monoclinic K$_{2}$S$_{5}$ (C2/m, no. 12); r2SCAN meta-GGA; electron band mass: 1.06 m_e
BaZnTeO5 (C2/c); r2SCAN meta-GGA; electron band mass: 0.37 m_e
rhombohedral ordered Ga$_{0.25}$Al$_{1.75}$O$_{3}$ (R$\bar{3}$, no. 148); r2SCAN meta-GGA; electron band mass: 0.43 m_e
monoclinic RbNaMoS$_{4}$ (P2$_{1}$/m, no. 11); r²SCAN+rVV10; electron band mass: 1.10 m_e
triclinic C$_{4}$H$_{11}$N$_{9}$O$_{8}$ (P$\bar{1}$, no. 2); r²SCAN+rVV10; electron band mass: 38.00 m_e
NaRhS2 (P-3m1); r2SCAN meta-GGA; electron band mass: 0.40 m_e
triclinic CuMnO$_{2}$ (P$\bar{1}$, no. 2), -2% biaxial strain in the (001) plane; DFT (PBEsol) (remark: doubtful); electron band mass: 0.84 m_e
C14H20N2O3S (P-1); r²SCAN+rVV10; electron band mass: 29.00 m_e